DFT results

* GaAl$_2$PAs$_2$ (space group Cm, monoclinic): DFT (PBE) cell volume (12 atoms) 271.8 Å³
* Dy$_3$NiPd (space group C2/m, monoclinic): r2SCAN meta-GGA cell volume 461.6 Å³, number of atoms in the cell 20
* CsGeBiI$_6$ (space group P312, trigonal): HSE06 hybrid DFT cell volume (9 atoms) 467.3 Å³
* C$_4$H$_9$PO$_4$Se (space group Pc, monoclinic): HSE06+D3 cell volume (Z = 2) 429.5 Å³
* CuGePS (space group R3m, rhombohedral): r2SCAN meta-GGA cell volume (hexagonal axes, Z = 3) 224.5 Å³
* PbSnZn$_2$Te$_4$ (space group C2/m, monoclinic): DFT (PBEsol) cell volume (Z = 2) 432.5 Å³, volume per atom 27.03 Å³
* Ba2Fe4S3Se3 (space group Amm2): WC (remark: doubtful) cell volume 481.9 Å³, number of formula units Z 2, volume per atom 20.08 Å³
* BaAuSi (space group P6$_3$/mmc, hexagonal): vdW-DF3-opt2 cell volume (6 atoms) 161.5 Å³
* IrSi$_7$O$_{16}$ (space group C2, monoclinic): r2SCAN meta-GGA cell volume (Z = 2) 735.8 Å³, volume per atom 15.33 Å³
* BeHg$_2$Zn$_2$S$_5$ (space group R3m, rhombohedral): r2SCAN meta-GGA cell volume (hexagonal axes, 30 atoms) 626.1 Å³, volume per atom 20.87 Å³
* tetragonal YOCl (space group P4/nmm): r2SCAN meta-GGA cell volume 101.4 Å³, number of formula units Z 2, volume per atom 16.90 Å³
* LiIn$_5$Te$_8$ (space group P-42m, tetragonal): r²SCAN+rVV10 cell volume 489.0 Å³, number of formula units Z 1, volume per atom 34.93 Å³